First-principles data

1. HfZrRh2As2 in No. 115: r²SCAN lowest zone-centre optic mode frequency (negative when imaginary) 128.2 cm⁻¹
2. FeCr2Se4 in No. 12, (010) face, 7.2 Å film: PBEsol+DMFT maximum dynamically screened moment of a d shell in the paramagnetic state 3.464 Bohr magnetons, largest instantaneous d-shell magnetic moment 3.686 Bohr magnetons
3. LiTaO3(11-20) covered by Ti3Al(10-10): r2SCAN+rVV10 shortest distance across the interface 1.88 Å, potential step due to the interface dipole -0.87 eV
4. CsGdS2 in P63/mmc, at 600 K: r2SCAN+rVV10 phonon thermal conductivity along the a axis 2.1 W/(m·K), lattice thermal conductivity along the b axis 2.1 W/(m·K), lattice thermal conductivity along the c axis 1.2 W/(m·K)
5. titanium pyroarsenate in No. 15, hydrogen in an interstitial position (H_i), in the growth that favours it most: r2SCAN with HSE06 band edges defect formation energy at mid-gap -0.24 eV
6. Na2OsO4 in No. 189, (10-10) face: r2SCAN+rVV10 surface ionisation energy 5.14 eV
7. AuNi2In in No. 119: optB88-vdW near-Fermi-level density of states (DOS, window half-width ≈ 0.2 eV) 0.612 states/eV per atom, mean Fermi velocity ⟨vF⟩ 4.623 10⁵ m/s
8. diplatinum silicide in No. 157, substitutional lead impurity at the silicon site (PbSi) (9-fold site), 1 in 9: GGA-PBEsol unit cell dimension a 6.626 Å, cell length c 3.540 Å, avg. dopant–NN distance (9 neighbors) 2.708 Å, ΔV_atom/V_atom 4.064 %
9. RuSbP in Pmn21, neutral Ru vacancy, 24-atom cell: HSE theoretical ε(lowest unoccupied) − ε(highest occupied) 0.185 eV
10. Ag8InGa2 in No. 12: r²SCAN optical reflectivity R at 450 nm 69 %, optical reflectivity R at 550 nm 76 %, optical reflectivity R at 633 nm 77 %, optical reflectivity R at 650 nm 78 %
11. C12H14N2O3 in No. 2: r2SCAN+rVV10 shifted to the HSE06 gap theoretical onset energy in excess of the band gap Eg 0.03 eV, energy at which direct absorption first reaches 10 per micrometre 2.77 eV, optical absorption coefficient for vertical transitions at a wavelength of 589 nm 0.00 per μm, ideal solar cell efficiency for a 0.5 μm thick absorber with direct absorption only 7.5 %
12. CaMnCr4Se8 in No. 216: HSE unit cell dimension a 10.89 Å, ρ 4.805 g/cc, average nearest-neighbor distance 2.565 Å, minimum first-shell distance around Ca 2.706 Å, longest Ca–neighbour distance in the first coordination sphere 2.706 Å
13. InAs(110) covered by TiSi2(010) [Cmcm]: r2SCAN+rVV10 shortest distance across the interface 2.49 Å, potential step due to the interface dipole -0.876 eV
14. Rb3CdNp2O9 in No. 164: r²SCAN net magnetic moment μ 0.00 μB/atom
15. K2TeI6 in P21/c, Ba on K's site: DD-RSH-CAM (remark: further charges may be stable) donor level (0/+) above Ev 2.10 eV, donor level (0/+) below Ec 0.60 eV, acceptor level (−/0) above Ev 2.36 eV, acceptor level (−/0) below Ec 0.33 eV
16. Y2AuSb4 in No. 115: r2SCAN+rVV10 density of electronic states at εF 0.38 per eV per atom
17. Mg2Pd3Sb2 in No. 160: r²SCAN average interband ε₂ between 800 and 2500 nm 17
18. Mg2Zn2SnWO8 in No. 12: r²SCAN formation energy from the elements -2.07 eV atom⁻¹
19. Ca4RhPd2 in No. 166: r²SCAN plasma frequency ωp 2.70 eV, root-mean-square Fermi velocity 4.50 ×10⁵ m/s, ρ·λ 31.3 ×10⁻¹⁶ Ω m², lowest plasma frequency ωp 2.57 eV, largest principal plasma frequency 2.76 eV, resistivity–mean free path product along the best axis 29.4 ×10⁻¹⁶ Ω m²
20. MgHf3Pd4 in No. 123: r²SCAN elastic stiffness constant C11 198 GPa, elastic stiffness constant C12 100 GPa, elastic stiffness constant C13 128 GPa, elastic stiffness constant C33 162 GPa, elastic stiffness constant C44 45.9 GPa, elastic stiffness constant C66 22.9 GPa
21. Mg6PdPt in No. 166: r²SCAN density of electronic states at εF 0.34 per eV per atom
22. Y4GaPTe2 in No. 10: r2SCAN+rVV10 shear modulus 42.1 GPa, modulus of elasticity in tension 105 GPa, Poisson ratio 0.25, ρ 5.55 g/cc, bulk modulus (K) 68.7 GPa, universal anisotropic index 1.1
23. Y2CoTiO6 in No. 14: r2SCAN+U net magnetic moment μ 0.00 μB/atom
24. tri-α-PbO2-type zinc tantalate: r²SCAN electric field gradient Vzz at Zn -3.46 ×10²¹ V/m², zinc electric field gradient (EFG) asymmetry parameter 0.53, magnitude of the Zn quadrupole coupling constant 10.2 MHz, highest Zn NQR frequency 2.92 MHz